First-principles data

Task: estimate the r2SCAN meta-GGA result for Be10AlCl3F20 [C2].
Answer: hole self-trapping energy 2.33 eV and depth of the self-trapped hole's level 3.93 eV

Q: What does r2SCAN meta-GGA give for Ag2SiS3 [P21/c] (remark: no self-trapped carrier was found)?
A: The hole self-trapping energy is 0.00 eV.